Simulation summary

AsFSrZn (P4/nmm, no. 129), substitutional O on the As site, in the growth that favours it most
functional: r2SCAN with HSE06 band edges
remark: further charges may be stable
formation energy with Fermi level in mid gap: 1.70 eV

Cu2GeS2Se2Zn (Pmn21, no. 31), substitutional Mg on the Cu site, in the growth that favours it most
functional: r2SCAN with HSE06 band edges
remark: further charges may be stable
formation energy with Fermi level in mid gap: 0.79 eV

beta-SbO2 (C2/c), Sb vacancy, site 4e at 0 0.21 0.25, in the growth that favours it most
functional: r2SCAN with HSE06 band edges
formation energy with Fermi level in mid gap: 2.30 eV

zirconium disulphide (R-3m, no. 166), substitutional Co on the Zr site, in the growth that favours it most
functional: r2SCAN+rVV10 with HSE06 band edges
formation energy with Fermi level in mid gap: 1.90 eV

ordered In0.5Al0.5Sb (R3m, no. 160), substitutional Si on the Al site, in the growth that favours it most
functional: r2SCAN+rVV10 with HSE06 band edges
formation energy with Fermi level in mid gap: 1.05 eV

ordered CdTe0.25Se0.75 (R3m, no. 160), Se antisite on the Te site, in the growth that favours it most
functional: r2SCAN+rVV10 with HSE06 band edges
remark: Its formation energy is below zero at every Fermi level, so either the crystal takes up this defect in bulk, or a competing phase that would limit it isn't listed
formation energy with Fermi level in mid gap: -0.13 eV

ILi2O6Sc (R3, no. 146), O vacancy, site 9b at 0.05 0.68 0.29, in equilibrium with the phases into which the crystal would decompose
functional: r2SCAN with HSE06 band edges
remark: further charges may be stable
formation energy with Fermi level in mid gap: 2.46 eV

AsNaO9W2 (P212121, no. 19), Na vacancy, in the growth that favours it most
functional: r2SCAN with HSE06 band edges
formation energy with Fermi level in mid gap: 1.66 eV

AlP3Si (Pnma, no. 62), substitutional Ge on the P site, site 8d at 0.11 0.06 0.61, in the growth that favours it most
functional: r2SCAN with HSE06 band edges
formation energy with Fermi level in mid gap: 1.40 eV

BiMg2O6P (Pnma, no. 62), Bi vacancy, in the growth that favours it most
functional: r2SCAN with HSE06 band edges
formation energy with Fermi level in mid gap: 3.17 eV

MoO12Y6 (R-3, no. 148), Y vacancy, in the growth that favours it most
functional: r2SCAN with HSE06 band edges
remark: further charges may be stable
formation energy with Fermi level in mid gap: 4.68 eV

AgLaOTe (P4/nmm, no. 129), substitutional F on the Te site, in the growth that favours it most
functional: r2SCAN with HSE06 band edges
remark: further charges may be stable
formation energy with Fermi level in mid gap: 1.92 eV

N8O6P6Sr3 (P-3, no. 147), substitutional F on the O site, in equilibrium with the phases into which the crystal would decompose
functional: r2SCAN with HSE06 band edges
remark: further charges may be stable
formation energy with Fermi level in mid gap: 2.70 eV

LiC2O2 (C2/m), Cl on O's site, site 4h at 0 0.26 0.5, in the growth that favours it most
functional: r2SCAN with HSE06 band edges
remark: further charges may be stable
formation energy with Fermi level in mid gap: 1.73 eV

BeN4Si2Zn (I-4, no. 82), N vacancy, in the growth that favours it most
functional: r2SCAN with HSE06 band edges
remark: further charges may be stable
formation energy with Fermi level in mid gap: 2.50 eV

monoclinic yttrium(III) oxide (C2/m, no. 12), substitutional Zr on the Y site, site 4i at 0.47 0 0.19, in the growth that favours it most
functional: r2SCAN with HSE06 band edges
remark: further charges may be stable
formation energy with Fermi level in mid gap: -1.29 eV

monoclinic digallium trisulfide (Cc, no. 9), substitutional Zn on the Ga site, site 4a at 0.16 0.4 0.49, in the growth that favours it most
functional: r2SCAN with HSE06 band edges
remark: further charges may be stable
formation energy with Fermi level in mid gap: 0.29 eV

AsCd2P3Sn2 (C2, no. 5), interstitial H, in the growth that favours it most
functional: r2SCAN+rVV10 with HSE06 band edges
formation energy with Fermi level in mid gap: 1.17 eV

Ba2DySbO6 (Fm-3m), interstitial H, in the growth that favours it most
functional: r2SCAN with HSE06 band edges
formation energy with Fermi level in mid gap: 1.52 eV

Al2Ca2O9Sn2 (Pbcn, no. 60), Sn vacancy, in the growth that favours it most
functional: r2SCAN with HSE06 band edges
formation energy with Fermi level in mid gap: 7.15 eV

As4Mg2SiSn (I-4, no. 82), Sn antisite on the Mg site, site 2a at 0 0 0, in the growth that favours it most
functional: r2SCAN+rVV10 with HSE06 band edges
formation energy with Fermi level in mid gap: 0.82 eV

SrLaInO4 (Pca21), La on Sr's site, in the growth that favours it most
functional: r2SCAN with HSE06 band edges
formation energy with Fermi level in mid gap: -0.47 eV

AgMgAsO4 (I-4), O vacancy, in equilibrium with the phases into which the crystal would decompose
functional: r2SCAN with HSE06 band edges
remark: further charges may be stable
formation energy with Fermi level in mid gap: 2.07 eV

scheelite-type CaF4Zn, substitutional Al on the Zn site, in the growth that favours it most
functional: r2SCAN with HSE06 band edges
formation energy with Fermi level in mid gap: -0.87 eV